{"compound": "AgAlCd2Te4", "space_group": "I-42m", "method": "HSE06 + spin-orbit coupling", "undoped conductivity σ along lattice vector a divided by scattering time τ at 900 K [×10¹⁸ per Ω m s]": 0.00019, "σc/τ (undoped, 900 K) [×10¹⁸ per Ω m s]": 0.00019}
{"compound": "MnInAlS4", "space_group": "Imma", "method": "r²SCAN", "E_form [eV/atom]": -1.01}
{"compound": "C4O3Zr8", "space_group": "C2/m", "method": "r²SCAN", "E_form [eV/atom]": -1.72}
{"compound": "Ni3(AsO4)2", "space_group": "Cmce", "method": "r2SCAN+U and HSE06", "position of the strongest infrared absorption band [1/cm]": 784, "IIR of the strongest band [km/mol]": 1221, "IR intensity summed over all modes [km/mol]": 7325, "maximum polar LO phonon wavenumber [1/cm]": 901}
{"compound": "chromium diboride (10-13) surface", "space_group": "P63/mmc", "method": "r²SCAN", "E_vac − EF [eV]": 4.94, "experiment": "CrB2 (P6/mmm): work function = 3.36 eV"}
{"compound": "La4In5Se13", "space_group": "Pbam", "method": "GGA-PBEsol", "E_form [eV/atom]": -1.19}
{"compound": "CaF12Fr2Zn3", "space_group": "R-3m", "method": "r²SCAN", "E_form [eV/atom]": -2.71}
{"compound": "C15HClF10N2O2", "space_group": "Cmc21", "method": "r2SCAN+rVV10", "energy above the convex hull [meV/atom]": 300, "cohesive energy Ec [eV/atom]": 5.33, "ρ [g/cm^3]": 2.06}
{"compound": "Cu2GdSi2 (001) surface", "space_group": "I4/mmm", "system": "terminated by Gd over Si", "method": "r²SCAN", "E_vac − EF [eV]": 2.27}
{"compound": "GaPtZn", "space_group": "Pnma", "method": "r2SCAN+rVV10", "E_form [eV/atom]": -0.55}
{"compound": "O9Se3Sr2Zn", "space_group": "P-1", "method": "r²SCAN", "stiffness coefficient c45 [GPa]": -4.2, "stiffness coefficient c46 [GPa]": -0.6, "stiffness coefficient c56 [GPa]": -2.7}
{"compound": "cerium nickel borocarbide", "space_group": "I4/mmm", "method": "r²SCAN", "E_form [eV/atom]": -0.51}